Simulation summary

Sr2As (I4/mmm) | r2SCAN+rVV10 | field gradient's asymmetry (As): 0.00
BaSr3Ca8 (Cm) | r2SCAN | field gradient's asymmetry (Ba): 1
ScMgAl (P63/mmc) | r2SCAN | field gradient's asymmetry (Al): 0.00 | quadrupole coupling size (Al): 1.57 MHz | highest NQR line (Al): 0.471 MHz
ScHf2Rh4Zn (R-3m) | r2SCAN | field gradient's asymmetry (Zn): 0.00 | quadrupole coupling size (Zn): 0.123 MHz | highest NQR line (Zn): 0.037 MHz
ErIr3B2 (P6/mmm) | r2SCAN | field gradient's asymmetry (B): 0.00
LiGaHfBr6 (P-31c) | r2SCAN+rVV10 | field gradient's asymmetry (Hf): 0.00 | quadrupole coupling size (Hf): 30.6 MHz | highest NQR line (Hf): 6.56 MHz | field gradient Vzz (Br): 15.3 ×10²¹ V/m² | field gradient's asymmetry (Br): 0.53 | quadrupole coupling size (Br): 114 MHz
Ba8AuN2 (C2/c) | r2SCAN+rVV10 | field gradient's asymmetry (N): 0.86
CdSc2S4 thiospinel | r2SCAN | field gradient's asymmetry (S): 0.00 | quadrupole coupling size (S): 7.70 MHz | highest NQR line (S): 3.85 MHz
Na3PaF8 (sodium octafluoroprotactinate(V)) (Pm-3m) | r2SCAN | field gradient's asymmetry (F): 0.00
Sc2Mg2Ni (I4/mmm) | r2SCAN | field gradient's asymmetry (Ni): 0.00 | quadrupole coupling size (Ni): 2.15 MHz | highest NQR line (Ni): 1.07 MHz
YbHfIr2 (P4/mmm) | r2SCAN | field gradient's asymmetry (Hf): 0.00
Pd4InSn12 (Im-3) | r2SCAN | field gradient's asymmetry (Sn): 0.37
Li2MgPt2Si2 (R-3m) | r2SCAN | field gradient's asymmetry (Si): 0.00
La2IrSi3 (P6/mmm) | r2SCAN | field gradient's asymmetry (Si): 1
Sc4Ni2PdAg (R-3m) | r2SCAN | field gradient's asymmetry (Ag): 0.00
LaPt4B (P6/mmm) | r2SCAN | field gradient's asymmetry (B): 0.00
Pt3AuB (C2/m) | r2SCAN | field gradient's asymmetry (B): 0.37
NiGaAl4 (I41/amd) | r2SCAN | field gradient's asymmetry (Al): 0.82 | quadrupole coupling size (Al): 7.26 MHz | highest NQR line (Al): 1.98 MHz
Y4HfIr5 (P4/mmm) | r2SCAN | field gradient's asymmetry (Hf): 0.00
LaScS2 (R-3m) | r2SCAN | field gradient's asymmetry (S): 0.00 | quadrupole coupling size (S): 0.424 MHz | highest NQR line (S): 0.212 MHz
CoMn2Te4 (Fd-3m) | r2SCAN | field gradient's asymmetry (Te): 0.00
Ho4Ir7Ge6 (Im-3m) | r2SCAN | field gradient's asymmetry (Ge): 0.00
BaCa2Cu (P4/mmm) | r2SCAN | field gradient's asymmetry (Cu): 0.00
Na6ZnBr6Cl2 (Fm-3m) | r2SCAN+rVV10 | field gradient's asymmetry (Br): 0.00 | quadrupole coupling size (Br): 84.8 MHz | highest NQR line (Br): 42.4 MHz | field gradient Vzz (Cl): 0.00 ×10²¹ V/m²